DFT results

formula & space group & case & method & remark & result \\
\hline
I41/amd WB(001) on top of Immm CsS(011) & - & - & r2SCAN+rVV10 with HSE06 band edges & this method failed a lab check: a barrier's change between two metals on one substrate & electron barrier 2.16 eV; hole barrier 0.54 eV \\
CaSn2Se3 & P-3m1, No. 164 & - & PET-MAD-S 1.6 (machine-learned potential) & - & bulk modulus 52 GPa \\
Nb7B6C3 & Cmmm, No. 65 & - & DFT (r2SCAN) & - & rms displacement at 298 K (C, a) 0.059 Å; rms displacement at 298 K (C, b) 0.057 Å; rms displacement at 298 K (C, c) 0.060 Å \\
Ag(K) alloy at 500 K & - & - & DFT (r2SCAN) & - & free energy of segregation to grain boundaries -0.813 eV; segregation energy at the deepest site -0.980 eV; volume added per dissolved atom 15.1 Å³ \\
Sn2PbSiO8 & Cmmm, No. 65 & - & rMS-RPBEl & doubtful: it includes the strain energy of another functional's geometry & energy of formation -1.42 eV/atom \\
Sc2RhPuO8 & Cmmm, No. 65 & - & r2SCAN+U & - & energy above hull 123 meV/atom; density 6.41 g/cm³ \\
YWB4 & Pbam, No. 55 & temperature: 300, mass of: B, mass: 40.0 & Boltzmann equation in r2SCAN, with B's mass set to 40 & - & share of the lattice thermal conductivity that is tunnelling between modes at 300 K by the Boltzmann equation in r2SCAN, with one element's mass changed 1.25 %; share of the heat-carrying phonons' scattering that is by four-phonon collisions at 300 K by the Boltzmann equation in r2SCAN, with one element's mass changed 1.2 %; free path beyond which half of the heat is carried at 300 K by the Boltzmann equation in r2SCAN, with one element's mass changed 102.1 nm; lattice thermal conductivity along a at 300 K by the Boltzmann equation in r2SCAN, with one element's mass changed 18.89 W/(m K); lattice thermal conductivity along b at 300 K by the Boltzmann equation in r2SCAN, with one element's mass changed 16.85 W/(m K); lattice thermal conductivity along c at 300 K by the Boltzmann equation in r2SCAN, with one element's mass changed 22.71 W/(m K) \\
CuZn(110) on Mg-ended KMgF3(001) (cubic perovskite structure) & - & - & r2SCAN+rVV10 & this method failed a lab check: a work of adhesion's change between two substrates & work of separation 0.44 J/m²; work of adhesion (at most twice the metal's surface energy) 0.44 J/m²; contact angle 137 degrees \\
Hf4ZrS9Se & P3m1 & - & vdW-DF & - & hole mass (harmonic mean over directions) 0.317 m_e \\
Zr8V3CrIr4 & Pm-3m & - & DFT-PBEsol & - & density of states within about 0.4 eV of the Fermi level 0.906 states/eV per atom; spin polarisation near the Fermi level -43.85 %; largest spin moment on one atom 1.470 μB \\
TlAs4F13 & I-4, No. 82 & - & DFT (r2SCAN) & - & energy above hull 0.0 meV/atom; cohesive energy 3.64 eV/atom; density 4.29 g/cm³; formation energy with spin-orbit coupling -2.238 eV/atom \\
Y2MgIr4Si3 & P-4m2 & - & DFT (r2SCAN) & - & absorption of a small sphere in water (400 to 700 nm) 15 μm²/μm³; absorption of a small sphere in water (700 to 1350 nm) 5.9 μm²/μm³ \\